Computed values

## ScHfAg4 (P4/mmm)
PBEsol results
lowest zone-center optical phonon frequency (negative if imaginary): 87.93 cm-1
ab-plane electron-phonon resistivity at room temperature: 24.02 μΩ-cm
ρ_c (phonon-limited, 300 K): 79.55 μΩ-cm
λ: 0.306
mean free path of electrons at room temperature: 9.109 nm

## TiNi2B4 (Immm)
MACE-MPA-0 (machine-learned potential) results
lowest zone-center optical phonon frequency (negative if imaginary): 156.0 cm-1